Simulation summary

DFT (PBEsol) gives Sc2Si2S7 in C2/m a unit-cell volume (Z = 2) of 477.0 Å³.
GFN1-xTB (tight binding) predicts that cubic ZnRh₇ in Fm3̄m has a unit-cell volume of 449.0 Å³ and a number of formula units Z of 4.
DFT (r2SCAN) predicts that monoclinic Hg₂Ag₂SiSe₃S₂ in C2 has a unit-cell volume of 506.0 Å³ and a number of atoms in the cell of 20.
PET-MAD-S 1.6 (machine-learned potential) gives cubic Ag₄Br₃Cl in Pm3̄m a unit-cell volume of 189.0 Å³ and a number of formula units Z of 1.
PET-OMat-S (machine-learned potential) predicts that monoclinic SnSi₅C₂Ge₄ in Cm has a unit-cell volume of 444.9 Å³ and a number of formula units Z of 2.
DFT (PBEsol) predicts that Fe2AlSi in P4/mmm has a unit-cell volume (4 atoms) of 43.06 Å³.
DFT (PBEsol) predicts that CdZnSe2 in P3m1 has a unit-cell volume of 101.2 Å³ and a number of formula units Z of 1.
DFT (r2SCAN) predicts that tetragonal Ir₄Re in I4/m has a unit-cell volume (10 atoms) of 142.7 Å³ and a volume per atom of 14.27 Å³.
DFT (r2SCAN) gives hexagonal Ga₂Pd₃Sr in P6/mmm a unit-cell volume (Z = 1) of 110.6 Å³ and a volume per atom of 18.44 Å³.
DFT (PBEsol) gives hexagonal Ni₂Ca in P6₃/mmc a unit-cell volume of 177.4 Å³ and a number of atoms in the cell of 12.
r2SCAN+rVV10 predicts that orthorhombic Si₂S₅ in Cmcm has a unit-cell volume (Z = 4) of 717.1 Å³.
SevenNet-0 (machine-learned potential) predicts that hessite (silver(I) telluride) has a unit-cell volume (Z = 4) of 282.5 Å³.
DFT (r2SCAN) predicts that monoclinic AgPd₈ in C2/m has a unit-cell volume of 273.6 Å³ and a number of atoms in the cell of 18.
SevenNet-0 (machine-learned potential) gives MgV3N in Pm-3m a unit-cell volume of 61.98 Å³ and a number of formula units Z of 1.
DFT (PBE) gives reidite (zirconium orthosilicate) a unit-cell volume of 241.7 Å³ and a number of formula units Z of 4.
DFT (PBEsol) predicts that MnFeNiGa in F-43m has a unit-cell volume (Z = 4) of 181.9 Å³ and a volume per atom of 11.37 Å³.
EAM (force field) predicts that cubic PdCo in Pm3̄m has a unit-cell volume (Z = 1) of 26.15 Å³ and a volume per atom of 13.07 Å³.
DFT (PBE) predicts that PdAuZn2Ge2 in R3m has a unit-cell volume (hexagonal axes) of 339.7 Å³ and a number of atoms in the cell of 18.
DFT (PBEsol) predicts that NaTi2O4 in Imm2 has a unit-cell volume (Z = 2) of 168.1 Å³.
SevenNet-0 (machine-learned potential) gives hexagonal Cu₅Co₃Ru₂ in P6̄m2 a unit-cell volume of 121.1 Å³, a number of formula units Z of 1 and a volume per atom of 12.11 Å³.
DFT (r2SCAN) gives hexagonal Pb₈Ru in P6̄2m a unit-cell volume (9 atoms) of 257.3 Å³ and a volume per atom of 28.59 Å³.
DFT (r2SCAN) gives rhombohedral Bi₇Pt₄Sb in R3 a unit-cell volume (hexagonal axes) of 917.5 Å³ and a number of atoms in the cell of 36.
PET-OMAD-S (machine-learned potential) predicts that orthorhombic GaIn₂AlTe₄ in I222 has a unit-cell volume of 452.1 Å³ and a number of formula units Z of 2.
DFT (r2SCAN) predicts that tetragonal ZnCu₃Te₄ in I4̄2m has a unit-cell volume of 411.8 Å³, a number of formula units Z of 2 and a volume per atom of 25.74 Å³.